{"formula": "lanthanum copper oxysulfide", "sg": "P4/nmm, tetragonal", "xc": "PBE+D3", "cell volume V [Å³]": 131.1, "number of atoms in the cell": 8}